r2SCAN+rVV10 predicts that Pb4Se5Sn [#166] has a magnetic moment of 0.00 μB per formula unit.
r²SCAN gives Al3BC [#62] a magnetic moment of 0.00 μB per formula unit.
r²SCAN gives Co3MnSi4U2 [#115] a magnetic moment of 2.46 μB per formula unit.
PBEsol predicts that Pd2Pt6Ru [#71] (remark: doubtful; another spin order may be lower) has a magnetic moment of 1.79 μB per formula unit.
r2SCAN+rVV10 predicts that Ga2HgS2 [#61] has a magnetic moment of 0.00 μB per formula unit.
PBE gives Mg2ScSi2 [#127] a magnetic moment of 0.00 μB per formula unit.
r²SCAN gives TiTaVNbO8 [Pmm2] (remark: another spin order may be lower) a magnetic moment of 2.86 μB per formula unit.
r²SCAN predicts that Cr2Ni [#136] has a magnetic moment of 0.00 μB per formula unit.
HSE06 predicts that Ca3H2Si [#63] has a magnetic moment of 0.00 μB per formula unit.
r2SCAN+rVV10 predicts that FOPbTl [#129] has a magnetic moment of 0.00 μB per formula unit.
r2SCAN+rVV10 predicts that Al3Ge7Hf6Te2 [#119] has a magnetic moment of 0.00 μB per formula unit.
r²SCAN gives MoN4SrZn2 [#129] a magnetic moment of 0.00 μB per formula unit.
r2SCAN+U gives Ba2MnUO6 [Fm-3m] a magnetic moment of 5.0 μB per formula unit.
LDA+U predicts that C20H14MnS10 [P-1] (remark: another spin order may be lower) has a magnetic moment of 5.00 μB per formula unit.
r²SCAN gives FeO9Ru2Sr3 [#63] (remark: another spin order may be lower) a magnetic moment of 8.00 μB per formula unit.
r2SCAN+rVV10 gives AuCu3-type Bi3La a magnetic moment of 0.00 μB per formula unit.